Crystal; Symmetry; Case; measured; Functional; Remark; Result
Ru2CuPtO8; No. 71; -0.5% biaxial strain in the (100) plane; -; DFT (PBEsol); without LO-TO splitting; maximum zone-center phonon frequency (no LO-TO splitting) 740 cm^-1
In2Al3GaAs4P2; No. 8; -; -; HSE06 hybrid DFT; -; "average bond length from Al to its 4 closest atoms 2.456 Å; average bond length from Ga to its 4 closest atoms 2.473 Å"
SrRhPdGa2; No. 129; -; -; r2SCAN meta-GGA; -; "minimum Rh–Ga interatomic distance 2.50 Å; minimum Pd–Ga interatomic distance 2.55 Å; minimum Sr–Pd interatomic distance 3.32 Å"
BaGa2GeS6; No. 1; -; BaGa2GeS6 (trigonal, R3): density = 3.89 g/cm³ (calculated from lattice parameters, X-ray); r2SCAN meta-GGA; -; "hull distance 0.0 meV/atom; E_coh per atom 4.04 eV atom⁻¹; crystal density 3.80 g/cc"
CaNiUS3; No. 63; -; -; r2SCAN meta-GGA; -; "local magnetic moment on Ni -0.29 μB; local magnetic moment on U 2.06 μB"
Sc4CoRh3; No. 123; -; -; r2SCAN meta-GGA; -; "magnetization 0.035 T; DOS spin polarization at EF 28 %"
chalcopyrite-type ZnSnSb2; -; -; -; r2SCAN + spin-orbit coupling; The undoped crystal's own electrons and holes change the coefficient by 10 μV/K or more up to 10¹⁸ per cm³ at 300 K, up to 10¹⁹ at 600 K and up to 10²⁰ at 900 K, and the second set's often at heavier doping and lower temperature too. Those values, of which some even have their sign reversed, hang on the gap, and on giving electrons and holes the same relaxation time. r2SCAN usually makes a gap too narrow; "a-axis Seebeck coefficient αa (undoped, T = 300 K) -114 μV K⁻¹; a-axis Seebeck coefficient αa (undoped, T = 600 K) -126 μV K⁻¹; a-axis Seebeck coefficient αa (undoped, T = 900 K) -114 μV K⁻¹; intrinsic c-axis thermopower at 300 K -106 μV K⁻¹; intrinsic c-axis thermopower at 600 K -110 μV K⁻¹; intrinsic c-axis thermopower at 900 K -95 μV K⁻¹"
CaZnO2; Pna21; -; -; r2SCAN meta-GGA; -; max. polar LO freq. 614 cm^-1